DFT results

Crystal	Space group	System	experimental value	Theory	Remark	Result
Au6GaSb2	C2/m	-	-	r2SCAN meta-GGA	-	calculated SOC-corrected band gap 0.00 eV
a-Ge₁₉Te₄₇S₃₄	-	-	-	r2SCAN+rVV10	a learned potential made the glass	harmonic specific heat at 500 K 0.286 J g⁻¹ K⁻¹; harmonic specific heat at 600 K 0.289 J g⁻¹ K⁻¹
Li₆NiO₄	Pmmn, no. 59	-	-	r2SCAN+U	-	CBM effective mass 7.90 m_0
CsLaMo₂O₈	P3̄m1, no. 164	-	-	DFT (PBEsol)	-	wavenumber of the lowest-lying optical phonon at the Brillouin zone centre (negative if imaginary) 26.25 cm^-1; mean electronic dielectric constant ε∞ 2.950; orientationally averaged refractive index in the long-wavelength limit 1.718; double refraction (ne − no) -0.069
CaLa₂SbN	P4/mmm, no. 123	Oᵢ (q = 0), 30-atom supercell, elemental reference states	-	DFT-LDA	doubtful: it includes the strain energy of another functional's geometry	defect formation enthalpy ΔHf -4.08 eV
Ca₂MoF₈	C2/m, no. 12	-	-	HSE06 hybrid DFT	-	calculated energy band gap 3.14 eV
Ti₂Ni₉Ir	C2/m, no. 12	-	-	r2SCAN meta-GGA	-	electron occupation of the 3d subshell per titanium atom 2.9; occupied Ti 3d band center relative to the Fermi level -2.75 eV; electron occupation of the 3d subshell per nickel atom 8.8; occupied Ni 3d band center relative to the Fermi level -2.06 eV; electron occupation of the 5d subshell per iridium atom 8.1; occupied Ir 5d band center relative to the Fermi level -3.63 eV
NiPt₃Si₄	P2₁/m, no. 11	-	-	r2SCAN meta-GGA	-	temperature coefficient of resistivity at room temperature 0.37 % per K; ρ(77 K) 3.8 μΩ cm; ρ_wire (8 nm, 300 K, best of three axes) 32 μΩ cm; electronic mean free path λ at room temperature weighted by contribution to the current 7.9 nm; Drude scattering time τ at room temperature 11 fs; electronic thermal conductivity from the Wiedemann–Franz law at room temperature 32 W/(m·K)
LiNi2P3O10	P21/m	-	-	r2SCAN+U	-	E above hull 0.0 meV/atom; ρ_calc 3.69 g/cc
antifluorite Mg2Sn	Fm-3m	Sn vacancy	-	HSE06 hybrid DFT	further charges may be stable	ε(2+/+) − Ev 0.17 eV; Ec − ε(2+/+) 0.03 eV; ε(+/0) − Ev 0.20 eV; Ec − ε(+/0) 0.00 eV
BaMgPdSn2	I-4m2	-	-	r2SCAN meta-GGA	-	optical reflectivity R at 450 nm 44 %; optical reflectivity R at 550 nm 48 %; optical reflectivity R at 633 nm 45 %; optical reflectivity R at 650 nm 45 %
ordered TiW₀.₅Mo₀.₅SSe₃	Pmm2, no. 25	ε_biax = +2% in the (010) plane, all other strains zero	-	r2SCAN+D3(BJ)	-	wavenumber of the lowest-lying optical phonon at the Brillouin zone centre (negative if imaginary) 20.74 cm^-1
TiRu₃	P6₃/mmc, no. 194	keeping the MoRu₃ lattice	-	DFT (PBEsol)	-	wavenumber of the lowest-lying optical phonon at the Brillouin zone centre (negative if imaginary) 101.9 cm^-1
ilmenite MgTiO₃	-	-	refractive index = 2.19 (geikielite (hexagonal), mean index)	HSE06+BSE	-	exciton binding energy (lowest direct state) 0.931 eV; first bright exciton energy EX 4.454 eV; refractive index at 589 nm including excitonic effects 2.221
KAlTe₂	Immm, no. 71	-	-	HSE06 hybrid DFT	-	volume 40.6 Å³ per atom
AuOF	R3̄, no. 148	Hᵢ	-	r2SCAN with HSE06 band edges	-	ZPL for capture of a valence-band hole (initial charge state 0) 1.75 eV; relaxation energy for hole capture in charge state 0 0.63 eV; luminescence band maximum for radiative capture of a hole by the defect with charge 0 1.12 eV; emission FWHM at room temperature for hole capture in charge state 0 0.47 eV
ZrCoZn	P6̄2m, no. 189	-	-	MACE-MPA-0 (machine-learned potential)	-	Hill-averaged shear modulus GH 43.29 GPa; Young's modulus (Voigt–Reuss–Hill average) 116.8 GPa; C11 173.7 GPa; C12 96.92 GPa; C13 113.5 GPa; C33 167.8 GPa
K₂LiScBr₆	Fm3̄m, no. 225	-	-	r2SCAN+rVV10	-	CBM effective mass 2.90 m_0
BiTiNbO₆	P1, no. 1	-	-	HSE06 hybrid DFT	-	εs 38.8
CaMgRhIn₃	Pmma, no. 51	-	-	r2SCAN meta-GGA	-	electronic DOS at the Fermi energy 0.35 per eV per atom
KAgSn2I6	R3	-	-	r2SCAN+rVV10	-	average volume of potassium atoms by Bader partitioning 22.2 Å3; average volume of silver atoms by Bader partitioning 21.3 Å3; average volume of tin atoms by Bader partitioning 25.8 Å3; average volume of iodine atoms by Bader partitioning 49.9 Å3
SrCeCuSe₂S	Cmcm, no. 63	-	-	r2SCAN+rVV10	-	E above hull 3 meV/atom; atomization energy per atom 4.99 eV atom⁻¹; ρ_calc 5.46 g/cc
ordered Sr₀.₂Ca₀.₈Te	I4/mmm, no. 139	-	-	r2SCAN+rVV10	-	average volume of strontium atoms by Bader partitioning 19.4 Å3; average volume of calcium atoms by Bader partitioning 15.0 Å3; average volume of tellurium atoms by Bader partitioning 50.2 Å3
LiScTeSe	P3m1, no. 156	-	-	HSE06 hybrid DFT	-	calculated energy band gap 1.82 eV
(010)-oriented In₂B₃Se₃ surface	P1̄, no. 2	-	-	r2SCAN meta-GGA	-	surface ionization potential (IP) 5.20 eV
PbZrO4	I41md	-	-	r2SCAN meta-GGA	-	nearest-neighbour bond length d(Zr–O) 2.10 angstrom; nearest-neighbour bond length d(Pb–O) 2.13 angstrom
In₄Ga₂AlAs₇	Cm, no. 8	Gaᵢ (q = 0), 42-atom supercell, elemental reference states	-	r2SCAN+D3(BJ)	doubtful: it includes the strain energy of another functional's geometry	defect formation enthalpy ΔHf 2.53 eV
Hf₆RhSb₂	P6̄2m, no. 189	-	-	PBEsol + SOC	-	RMS Fermi speed 0.40 ×10⁶ m/s; logarithmic moment ωln of the Eliashberg function 12 meV; Allen–Dynes root-mean-square phonon frequency ω2 14 meV; EPC constant λ × second moment of the phonon energy ⟨ω²⟩ 70 meV²; phonon energy at 50% of the integrated e-ph coupling strength λ 11 meV; highest phonon energy ħω_max 25 meV
Hf2TiN	Immm	-	-	r2SCAN meta-GGA	-	percent change in lattice parameter a per 1% change in volume 0.32; relative change in lattice constant b (%) for a volume expansion of 1% 0.27; percent expansion of the c axis for 1% volume expansion 0.40
CsGdCl4	P-1	-	-	r2SCAN+rVV10	-	volume 30.1 Å³ per atom
Nb₂Mo₄Co₃Ru₃	Pmm2, no. 25	superlattice with 2/2 periodicity	-	DFT (PBEsol)	-	mean Co–neighbor distance (12 nearest neighbors) 2.680 angstrom
Zr2CO	R-3m	+0.5% uniaxial strain along [0001]	-	SevenNet-0 (machine-learned potential)	-	volume 12.8 Å³ per atom